First-principles data

compound & space group & functional & remark & result & measured \\
\hline
amorphous 52HfO$_{2}$-48MgO (mol%) & - & r²SCAN+rVV10 & a learned potential made the glass & mass density 7.199 g cm⁻³; elastic modulus 143.669 GPa; average cation coordination number 5.681; average bond distance 2.075 Å; E$_{form}$ -3.411 eV atom⁻¹ & - \\
amorphous Fe$_{59}$Co$_{21}$P$_{20}$ & - & r2SCAN & a learned potential made the glass & mass density 7.36 g cm⁻³ & - \\
AgAsSeS & R3m & HSE06 & - & ρ 6.040 g cm⁻³; average nearest-neighbor distance 2.656 Å; unit cell dimension a 3.792 Å; lattice constant c 19.46 Å; ⟨d⟩ from the As site to its 6 NNs 2.643 Å & - \\
amorphous W$_{75}$Al$_{18}$Ta$_{7}$ & - & r2SCAN & a learned potential made the glass & mass density 15.878 g cm⁻³; mean coordination 12.67; average bond distance 2.863 Å; E$_{form}$ 0.257 eV atom⁻¹ & - \\
GaSnSbSe$_{5}$ & P3m1 & r²SCAN+rVV10 & - & ρ 5.54 g cm⁻³; energy above the lowest-energy combination of other phases 53 meV/atom; cohesion energy 3.27 eV atom⁻¹; electronic density of states at the Fermi level N(E$_{F}$) 0.16 per eV per atom & - \\
SrMn(CO$_{3}$)$_{2}$ & R-3 & r²SCAN+U & - & ρ 3.59 g cm⁻³; energy above the lowest-energy combination of other phases 19 meV/atom & - \\
MgZnPtO4 & Imma & r2SCAN & - & ρ 7.53 g cm⁻³; energy above the lowest-energy combination of other phases -25 meV/atom; cohesion energy 4.54 eV atom⁻¹ & - \\
amorphous Si$_{0.48}$Y$_{0.36}$Ta$_{0.16}$O$_{1.072}$N$_{0.552}$ & - & a learned potential & - & mass density 4.741 g cm⁻³; atomic number density 75.396 atoms/nm³; average cation coordination number 5.155 & - \\
Y$_{6}$NiSi$_{2}$S$_{14}$ & P3 & r2SCAN & - & ρ 3.85 g cm⁻³; energy above the lowest-energy combination of other phases -13 meV/atom; cohesion energy 5.30 eV atom⁻¹ & - \\
ordered Ba$_{1.5}$Sr$_{0.5}$CuSe$_{2}$ & I-42m & r2SCAN & - & ρ 5.04 g cm⁻³; energy above the lowest-energy combination of other phases 175 meV/atom; cohesion energy 4.31 eV atom⁻¹; electronic density of states at the Fermi level N(E$_{F}$) 0.21 per eV per atom & - \\
GeW2O6 & P42/mnm & r2SCAN & - & ρ 9.40 g cm⁻³; energy above the lowest-energy combination of other phases 100 meV/atom; cohesion energy 6.07 eV atom⁻¹; electronic density of states at the Fermi level N(E$_{F}$) 0.08 per eV per atom & - \\
Cd2GeO4 & Fd-3m & r2SCAN & - & ρ 6.85 g cm⁻³; energy above the lowest-energy combination of other phases 67 meV/atom; cohesion energy 3.98 eV atom⁻¹ & Cd2GeO4 (olivine, Pnma): density 6.4 g/cm³ (direct density measurement) \\
RaCdO$_{2}$ & I4/mcm & r2SCAN & - & ρ 8.06 g cm⁻³; cohesion energy 3.89 eV atom⁻¹ & - \\
beta-Sr$_{2}$VO$_{4}$ & - & r²SCAN+U & - & ρ 4.67 g cm⁻³ & - \\
K$_{2}$Cu$_{3}$Se$_{3}$ & P4/nmm & r²SCAN+rVV10 & - & ρ 4.90 g cm⁻³; energy above the lowest-energy combination of other phases 57 meV/atom; cohesion energy 3.46 eV atom⁻¹; electronic density of states at the Fermi level N(E$_{F}$) 0.49 per eV per atom & - \\
Sr$_{3}$CaIrO$_{6}$ & R-3c & r2SCAN & - & ρ 6.26 g cm⁻³; energy above the lowest-energy combination of other phases -23 meV/atom; cohesion energy 5.44 eV atom⁻¹ & - \\